Computed values

Formula  Space group  Functional  Result
K₃NpF₈  No. 139  r²SCAN  shortest Np–F bond length 2.19 Å; shortest K–F bond length 2.68 Å
Ag3NpF8  I4/mmm  r²SCAN  shortest Np–F bond length 2.23 Å; shortest Ag–F bond length 2.48 Å
Mg2FeO2(BO3)  Pbam  r2SCAN+U  shortest B–O bond length 1.37 Å; shortest Fe–O bond length 1.97 Å; shortest Mg–O bond length 1.97 Å
InPuOTe₂  No. 129  r2SCAN+rVV10  shortest Pu–O bond length 2.34 Å; shortest In–Te bond length 2.85 Å
Ba₂Ga₅Ge₃  No. 72  r²SCAN  shortest Ga–Ge bond length 2.60 Å; Ga–Ga nearest-neighbor distance 2.66 Å; shortest Ba–Ga bond length 3.46 Å
CaIr₂Si  No. 141  r²SCAN  shortest Ir–Si bond length 2.35 Å; shortest Ca–Ir bond length 3.06 Å
ordered In₀.₂₅Ga₀.₇₅Sb  No. 215  r2SCAN+rVV10  shortest Ga–Sb bond length 2.66 Å; shortest In–Sb bond length 2.78 Å
CsNdNb₂O₇  No. 123  r²SCAN  shortest Nb–O bond length 1.78 Å; shortest Nd–O bond length 2.65 Å; shortest Cs–O bond length 3.21 Å